Calculated properties

Within HSEsol, Al1 Cd1 Ge1 N3 (space group P2₁) is found to have a total magnetic moment per formula unit of 0.00 μB.